Calculated properties

Task: estimate the r²SCAN+rVV10 result for GdYH2I4 [P-6m2].
Answer: m_h* (ab plane) 1.4 m_e and m*_h,∥c 0.92 m_e